Computed values

- YSi<sub>3</sub> (Cmcm, no. 63): r2SCAN real part of the dielectric constant at a wavelength of 633 nm -5.7, Im(ε) at 633 nm 22
- Nb<sub>2</sub>RhCu (P4/mmm, no. 123): r2SCAN real part of the dielectric constant at a wavelength of 633 nm -18, Im(ε) at 633 nm 25
- ScNb2Ga4 (I4/mmm): r2SCAN real part of the dielectric constant at a wavelength of 633 nm 4.4, Im(ε) at 633 nm 14
- Y<sub>3</sub>Zn<sub>2</sub>Al<sub>4</sub> (C2/m, no. 12): r2SCAN real part of the dielectric constant at a wavelength of 633 nm 0.80, Im(ε) at 633 nm 13
- CaLaZn2Si2 (P-3m1): r2SCAN real part of the dielectric constant at a wavelength of 633 nm 7.4, Im(ε) at 633 nm 21
- americium (P6<sub>3</sub>/mmc, no. 194): r2SCAN real part of the dielectric constant at a wavelength of 633 nm 0.57, Im(ε) at 633 nm 20
- YMgGa<sub>2</sub> (P4/mmm, no. 123): r2SCAN real part of the dielectric constant at a wavelength of 633 nm -11, Im(ε) at 633 nm 38
- W<sub>5</sub>Mo (C2/m, no. 12): r2SCAN real part of the dielectric constant at a wavelength of 633 nm 6.5, Im(ε) at 633 nm 27
- Mg<sub>4</sub>Pt<sub>15</sub>In (P4/mmm, no. 123): r2SCAN real part of the dielectric constant at a wavelength of 633 nm -4.3, Im(ε) at 633 nm 29
- LaAgZn<sub>2</sub> (Pnma, no. 62): r2SCAN real part of the dielectric constant at a wavelength of 633 nm -5.5, Im(ε) at 633 nm 20
- Zr<sub>2</sub>Sb (P-62m, no. 189): r2SCAN real part of the dielectric constant at a wavelength of 633 nm -9.1, Im(ε) at 633 nm 21
- TaRhCu (Imm2): r2SCAN real part of the dielectric constant at a wavelength of 633 nm 9.5, Im(ε) at 633 nm 19
- Mg<sub>5</sub>Rh<sub>2</sub>Pt (Pbam, no. 55): r2SCAN real part of the dielectric constant at a wavelength of 633 nm -2.6, Im(ε) at 633 nm 18
- Mg<sub>3</sub>Ir<sub>5</sub>B<sub>2</sub> (P4/mbm, no. 127): r2SCAN real part of the dielectric constant at a wavelength of 633 nm -2.6, Im(ε) at 633 nm 11
- Eu<sub>5</sub>Sn<sub>2</sub>As<sub>6</sub> (Pbam, no. 55): r2SCAN+rVV10 real part of the dielectric constant at a wavelength of 633 nm 11, Im(ε) at 633 nm 7.9
- MgGe<sub>2</sub> (R-3m, no. 166): r2SCAN real part of the dielectric constant at a wavelength of 633 nm 16, Im(ε) at 633 nm 13
- CaZn<sub>2</sub>Al<sub>2</sub> (P4/nmm, no. 129): r2SCAN real part of the dielectric constant at a wavelength of 633 nm 4.7, Im(ε) at 633 nm 22
- Zr2NiIr3Si4 (P-4m2): r2SCAN real part of the dielectric constant at a wavelength of 633 nm 0.82, Im(ε) at 633 nm 17
- La<sub>2</sub>Pd<sub>5</sub>Zn<sub>5</sub> (Pmmm, no. 47): r2SCAN real part of the dielectric constant at a wavelength of 633 nm -6.0, Im(ε) at 633 nm 10
- Ni<sub>6</sub>Sn<sub>2</sub>B (Fm-3m, no. 225): r2SCAN real part of the dielectric constant at a wavelength of 633 nm -4.4, Im(ε) at 633 nm 12
- Ni$_2$DyP$_2$ (I4/mmm, no. 139): r2SCAN real part of the dielectric constant at a wavelength of 633 nm 2.0, Im(ε) at 633 nm 13
- BaMgAs<sub>2</sub> (I4/mmm, no. 139): r2SCAN+rVV10 real part of the dielectric constant at a wavelength of 633 nm 3.2, Im(ε) at 633 nm 1.3
- Ba2Au4Zn3Al (P-4m2): r2SCAN real part of the dielectric constant at a wavelength of 633 nm -11, Im(ε) at 633 nm 17
- Mg<sub>3</sub>IrCu<sub>2</sub> (P-3m1, no. 164): r2SCAN real part of the dielectric constant at a wavelength of 633 nm -13, Im(ε) at 633 nm 14
- ZrBi2 (C2/m): r2SCAN+rVV10 real part of the dielectric constant at a wavelength of 633 nm 6.3, Im(ε) at 633 nm 20
- TaPd<sub>3</sub>Pt<sub>4</sub> (I4/mmm, no. 139): r2SCAN real part of the dielectric constant at a wavelength of 633 nm -7.9, Im(ε) at 633 nm 24
- Y<sub>2</sub>Rh<sub>5</sub>As<sub>2</sub> (P4/mmm, no. 123): r2SCAN real part of the dielectric constant at a wavelength of 633 nm -10, Im(ε) at 633 nm 21
- Tl<sub>3</sub>Au<sub>2</sub>Br<sub>7</sub> (I4/mmm, no. 139): r2SCAN+rVV10 real part of the dielectric constant at a wavelength of 633 nm 1.1, Im(ε) at 633 nm 0.92
- Mg3Ni2Ag (P4/mmm): r2SCAN real part of the dielectric constant at a wavelength of 633 nm -7.2, Im(ε) at 633 nm 12
- ZrTe (P4/nmm): r2SCAN+rVV10 real part of the dielectric constant at a wavelength of 633 nm 6.0, Im(ε) at 633 nm 13
- CaMgPdGe2 (I-4m2): r2SCAN real part of the dielectric constant at a wavelength of 633 nm 1.6, Im(ε) at 633 nm 16
- Ho<sub>7</sub>Co<sub>4</sub>InGe<sub>12</sub> (P4/m, no. 83): r2SCAN real part of the dielectric constant at a wavelength of 633 nm 6.5, Im(ε) at 633 nm 21